Computed values

## tetragonal CaIn2Te4 (I4/m)
PET-OMAD-S (machine-learned potential) results
K0: 19 GPa

## trigonal CsRbCdFeH6 (P3m1)
PBEsol results
K0: 23 GPa

## orthorhombic BaNiSn2 (Cmcm)
r²SCAN results
K0: 58 GPa

## Ca(SCN)2 (C2/c)
r²SCAN results
K0: 33 GPa